DFT results

Within DFT (r2SCAN), niobium arsenide in I4_1md, tetragonal (300 K) (remark: metallic, and in good metals electrons carry most of the heat; the lattice part leaves out scattering by electrons, so may be too high) is found to have a lattice thermal conductivity of 49 W/(m K), an isotopically pure lattice thermal conductivity of 49 W/(m K), a lattice thermal conductivity in 100 nm grains of 27 W/(m K), a lattice thermal diffusivity of 23 mm²/s, an isochoric heat capacity of 2.16 MJ/(m³ K) and a heat capacity weighted anharmonic linewidth percent of frequency of 0.19.